{"compound": "monoclinic Ba4Sn2O(110) slab", "space_group": "P2_1/m, monoclinic", "method": "r2SCAN", "remark": "on (110), next to Ba and Sn", "energy barrier for N2 dissociation from the molecularly adsorbed state (r²SCAN) [eV]": 1.55, "r2SCAN activation energy for N2 dissociation from the gas phase [eV]": 0.97, "DFT-r2SCAN energy of side-by-side N2 dissociation products [eV]": 0.02, "transition-state energy ETS for dissociative adsorption of N2 (r²SCAN) [eV]": 0.967}